Calculated properties

Compound  Symmetry  Case  Method  Remark  Result
amorphous Zr0.59Ni0.41 alloy  -  -  DFT (r2SCAN)  a learned potential made the glass  density 7.289 g/cm³; mean coordination 12.213; mean bond length 2.937 Å; formation energy -0.248 eV/atom
defect chalcopyrite ZnGa2Se4  I-4  Zn on Ga's site, site 2b at 0 0 0.5  r²SCAN with HSE06 band edges  further charges may be stable  zero phonon line (electron capture at charge 0) 2.03 eV; relaxation energy (electron capture at charge 0) 0.37 eV; mean phonon energy (electron capture at charge 0) 18 meV; lower bound on the Huang Rhys factor (electron capture at charge 0) 20.0; classical barrier to nonradiative capture (electron capture at charge 0) 1.88 eV; emission peak if radiative (electron capture at charge 0) 1.66 eV
CdTe2  Pbca  temperature: 600, bands: hse06, carriers: electrons, doping: 19  strained cells' levels (r²SCAN, without spin-orbit coupling)  -  electrons' deformation potential 1.9 eV
Mg4Cu3  P6/mmm  -  DFT (r2SCAN)  -  unscreened plasma energy of free electrons 6.31 eV; least unscreened plasma energy over polarisations 5.88 eV; lowest plasmon 11.27 eV; plasmonic quality −ε1/ε2 at 633 nm 2.3; sunlight absorbed by an opaque piece 18 %; daylight through a 10 nm film 28 %